Calculated properties

DFT (r2SCAN) run on YRuBN [P4/nmm] finished: absorptive part ε_2 of the interband dielectric function averaged from 800 to 2500 nm = 24
DFT (r2SCAN) run on GePdSb [P2₁/c] finished: absorptive part ε_2 of the interband dielectric function averaged from 800 to 2500 nm = 35